Calculated properties

Crystal  Symmetry  System  Theory  Result
Sr2Ti3O8  C2/m  O(1s) photoemission peak  HSE06  binding energy relative to the valence band maximum 526.18 eV
Cd4TeSe3  P-43m  Cd(3d5/2) photoemission peak  HSE06  binding energy relative to the valence band maximum 401.88 eV
BiScUO6  P-31c  U(4f) photoemission peak, reference: uranium, in space group 63  r2SCAN  binding energy relative to the valence band maximum 379.87 eV; initial-state CLS 0.91 eV
HfTe3O8  Ia-3  Hf(4f) photoemission peak, reference: hafnium, in space group 194  r2SCAN  binding energy relative to the valence band maximum 14.22 eV; core-level shift 0.02 eV; initial-state CLS -1.96 eV; relaxation contribution to the binding energy shift 1.97 eV